LDA run on Cu2InGaO4 (space group P2/m) finished: elastic Debye temperature θ_D = 406.8 K